With PET-OMAD-S (machine-learned potential), we obtain for ZrMoN2 [P3m1] a cell volume (12 atoms) of 130.4 Å³.

With GGA-PBEsol, we obtain for wurtzite AlAs [P63mc] (remark: doubtful) a unit-cell volume of 91.69 Å³ and a number of atoms in the cell of 4.

Calculations on Cs2BiInI6 [I4/m] with r²SCAN yield a unit cell volume (Z = 2) of 984.8 Å³.

Calculations on La2PdIn2 [C2/m] with r²SCAN yield a unit-cell volume (20 atoms) of 580.9 Å³.

With HSE, we obtain for Hf4NiAl [I422] a volume of the unit cell (Z = 2) of 229.4 Å³.

Calculations on K3Ba2AmO6 [C2/m] with r²SCAN yield a unit-cell volume (24 atoms) of 458.4 Å³ and a volume per atom of 19.10 Å³.

With SevenNet-0 (machine-learned potential), we obtain for Ga4AlAsSb4 [R3m] a unit cell volume (hexagonal axes, 30 atoms) of 865.4 Å³ and a volume per atom of 28.85 Å³.

With GGA-PBEsol, we obtain for SrPdCuGe2 [I-4m2] a conventional cell volume (10 atoms) of 188.5 Å³.

Calculations on indium metal (In) [I4/mmm] with r²SCAN yield a unit cell volume of 52.84 Å³ and a number of atoms in the cell of 2.

Calculations on Ti5Pd2NiSi8 [Pm] with GGA-PBEsol yield a volume of the unit cell of 225.9 Å³ and a number of formula units Z of 1.

With r2SCAN+rVV10, we obtain for PdIn6Sn2 [Amm2] a volume of the unit cell (Z = 2) of 439.6 Å³.

Calculations on La2Ir3AuGe4 [P-4m2] with r²SCAN yield a unit cell volume (10 atoms) of 192.9 Å³ and a volume per atom of 19.29 Å³.